BaPdSi in P213, Pd and Si on each other's sites, charge: 0 / r²SCAN / formation energy of a close antisite pair 1.53 eV
hexagonal Mn$_4$GaGeC$_2$ in P$\bar{6}$m2, #187, pair of Ga_Ge and Ge_Ga antisite defects, charge: 0 / r²SCAN / formation energy of a close antisite pair -0.09 eV
cubic Bi$_3$Ru$_3$O$_{11}$ in Pn$\bar{3}$, #201, pair of Bi_Ru and Ru_Bi antisite defects, charge: 0 / r²SCAN / formation energy of a close antisite pair 3.20 eV
cubic CdZn$_7$Se$_8$ in F$\bar{4}$3m, #216, pair of Cd_Zn and Zn_Cd antisite defects, charge: 0 / r²SCAN / formation energy of a close antisite pair -0.22 eV
stannite Cu2CdGeSe4 in I-42m, Cd and Cu on each other's sites, charge: 0 / r²SCAN / formation energy of a close antisite pair 0.30 eV
orthorhombic Mn$_2$CoSn in Imm2, #44, pair of Co_Mn and Mn_Co antisite defects, charge: 0 / r²SCAN / formation energy of a close antisite pair 0.35 eV
B1 lead sulphide, pair of Pb_S and S_Pb antisite defects, charge: 0 / r2SCAN+rVV10 / formation energy of a close antisite pair 4.54 eV
L12 Ag$_3$In, pair of Ag_In and In_Ag antisite defects, charge: 0 / r²SCAN / formation energy of a close antisite pair 0.17 eV
tetradymite-type Bi$_2$Te$_2$Se in R$\bar{3}$m, #166, pair of Bi_Te and Te_Bi antisite defects, charge: 0 / r2SCAN+rVV10 / formation energy of a close antisite pair 1.46 eV